First-principles data

crystal & space group & method & result \\
\hline
thallium silver indium bromide Tl$_2$AgInBr$_6$ & P2$_1$/c, #14 & r²SCAN+rVV10 & average net Bader charge per Tl atom 0.71 e; average net Bader charge per Ag atom 0.56 e; average net Bader charge per In atom 1.50 e; average net Bader charge per Br atom -0.58 e \\
rubidium vanadium chloride RbVCl$_3$ & P6$_3$/mmc, #194 & r²SCAN+U+rVV10 & average net Bader charge per Rb atom 0.89 e; average net Bader charge per V atom 1.41 e; average net Bader charge per Cl atom -0.77 e \\